Ti4NiZn5 in P4/mmm by DFT (r2SCAN) → real part ε_1 of the complex permittivity for 633 nm light -0.77, imaginary permittivity ε″ at 633 nm 17
ZrGeSe3S in Cmc2_1 by HSE06 + SOC → intrinsic σ/τ at 600 K 3.2e-05 ×10¹⁸ per Ω m s, intrinsic σ/τ at 900 K 0.0032 ×10¹⁸ per Ω m s
SrCa3Ag4 in P4/mmm by DFT (r2SCAN) → avg. Bader vol. (Sr) 20.5 Å^3, avg. Bader vol. (Ca) 15.5 Å^3, avg. Bader vol. (Ag) 35.7 Å^3
C8H14O4 in P1, (010) in-plane biaxial strain of -0.5% by rVV10 (remark: doubtful: the cell may not be fully relaxed) → directional harmonic mean hole mass ⟨1/m_h*⟩⁻¹ 4.558 m_0